Formula & Space group & Theory & Remark & Largest atom-resolved magnetic moment [Bohr magnetons] & Saturation magnetic polarisation J_s [T] & Fermi-level spin polarization magnitude [%] & Energy by which FM order is favored over the best competing order [meV per magnetic atom] \\
\hline
hexagonal Yb3KN & No. 194 & r²SCAN & - & 0.04 & 0.01 & 11 & 2 \\
tetragonal FeMnSr3O7 & No. 107 & r2SCAN+U & the magnetic order is undecided & 3.44 & 0.55 & 100 & 3 \\